Computed values

We ran PET-OMat-S+D3(BJ) (machine-learned potential) on C8H10 (P21/c) and found that its unit cell volume (72 atoms) is 621.4 Å³ and its volume per atom is 8.631 Å³.
We ran DFT-r2SCAN on LaFeNi4 (P-6m2) and found that its cell volume is 86.28 Å³ and its number of formula units Z is 1.
When Zn3S2Se (I-4m2) is calculated with MACE-MPA-0 (machine-learned potential), the unit cell volume is 256.0 Å³, the number of formula units Z is 2 and the volume per atom is 21.33 Å³.
When NiCuAl2 (Fm-3m) is calculated with DFT-r2SCAN, the conventional cell volume (Z = 4) is 196.0 Å³ and the volume per atom is 12.25 Å³.
When In2ScTe2S2 (Cm) is calculated with DFT-HSE06, the unit cell volume is 384.2 Å³ and the number of formula units Z is 2.
We ran DFT-PBE on Ag2B3 (P63/mmc) and found that its volume of the unit cell (Z = 2) is 118.4 Å³.
We ran r2SCAN+rVV10 on potassium bismuthate (R-3) and found that its cell volume (hexagonal axes, Z = 6) is 504.9 Å³.
When CsUAuSe3 (Cmcm) is calculated with PET-OMat-S (machine-learned potential), the volume of the unit cell is 746.9 Å³ and the number of formula units Z is 4.
When C8H24Ga2N2 (P21/c) is calculated with PET-OMat-S+D3(BJ) (machine-learned potential), the unit cell volume is 640.1 Å³ and the number of atoms in the cell is 72.
We ran DFT-r2SCAN on LaCuSe2 (P21/c) and found that its unit cell volume is 373.9 Å³ and its number of formula units Z is 4.
We ran optPBE-vdW on KAg2PS4 (I-42m) and found that its cell volume (Z = 2) is 373.1 Å³ and its volume per atom is 23.32 Å³.
When tetragonal lanthanum vanadate (I41/amd) is calculated with DFT-r2SCAN, the cell volume V is 364.7 Å³ and the number of atoms in the cell is 24.
We ran DFT-HSE06 on Heusler AlCu2Hf (Fm-3m) and found that its conventional cell volume (Z = 4) is 238.2 Å³ and its volume per atom is 14.89 Å³.
We ran PET-OMat-S (machine-learned potential) on Pd7ZrAs2 (I4/mmm) and found that its cell volume (Z = 2) is 338.2 Å³ and its volume per atom is 16.91 Å³.
When xenon (Pm-3n) is calculated with SevenNet-l3i5+D3(BJ) (machine-learned potential), the unit cell volume (8 atoms) is 498.5 Å³ and the volume per atom is 62.31 Å³.
When lutetium chloride (C2/m) is calculated with r2SCAN+rVV10, the volume of the conventional unit cell (Z = 4) is 451.7 Å³ and the volume per atom is 28.23 Å³.
We ran r2SCAN+D4 on SiAsBr (P3m1) and found that its unit cell volume is 78.24 Å³, its number of atoms in the cell is 3 and its volume per atom is 26.08 Å³.
When Ba2SiO4 (Fddd) is calculated with DFT-PBEsol, the volume of the conventional unit cell (56 atoms) is 959.6 Å³.
We ran DFT-r2SCAN on Ag3Sb3Te2 (P4/mmm) and found that its conventional cell volume (8 atoms) is 205.8 Å³ and its volume per atom is 25.73 Å³.
When indium monoxide (I4/mmm) is calculated with BLYP, the unit cell volume is 161.3 Å³ and the number of formula units Z is 4.
When Al2GaNi4Y (R-3m) is calculated with DFT-r2SCAN, the unit cell volume (hexagonal axes, 24 atoms) is 343.7 Å³.
We ran DFT-r2SCAN on ScZrRuCo (F-43m) (remark: doubtful: a missing or small moment may come from starting with too little spin, or none) and found that its conventional cell volume (16 atoms) is 258.8 Å³ and its volume per atom is 16.17 Å³.
We ran MACE-MPA-0 (machine-learned potential) on YbFCl (P4/nmm) (remark: doubtful: it relaxed to a cell whose proportions differ from the given one's by over 8%) and found that its volume of the conventional unit cell is 97.10 Å³ and its number of atoms in the cell is 6.
We ran optB88-vdW on MoW2TiS8 (P3m1) and found that its volume of the conventional unit cell (Z = 1) is 221.8 Å³.
When Ga2Se2Te (R3m) is calculated with rev-vdW-DF2, the conventional cell volume (hexagonal axes, Z = 3) is 356.2 Å³.
When InAu (R-3m) is calculated with DFT-PBE (remark: doubtful: it relaxed to a cell whose proportions differ from the given one's by over 8%), the unit cell volume (hexagonal axes) is 133.2 Å³, the number of formula units Z is 3 and the volume per atom is 22.20 Å³.
When CaTeSe2 (P4mm) is calculated with DFT (LDA), the unit cell volume is 102.0 Å³ and the number of atoms in the cell is 4.
We ran DFT-r2SCAN on Ta2HfC2 (R-3m) and found that its conventional cell volume (hexagonal axes) is 198.9 Å³, its number of formula units Z is 3 and its volume per atom is 13.26 Å³.
When CuNiSbAs (P3m1) is calculated with DFT-PBEsol, the unit-cell volume (4 atoms) is 65.49 Å³ and the volume per atom is 16.37 Å³.
We ran r2SCAN+rVV10 on Hf6AlP2 (P-62c) and found that its volume of the unit cell (Z = 2) is 331.9 Å³.
When Ca2N2Se (C2/c) is calculated with DFT-HSE06 (remark: doubtful: it relaxed to a cell whose proportions differ from the given one's by over 8%), the unit cell volume is 391.1 Å³ and the number of atoms in the cell is 20.
We ran DFT-r2SCAN on Zn3BN3 (P63/m) and found that its cell volume (70 atoms) is 836.5 Å³.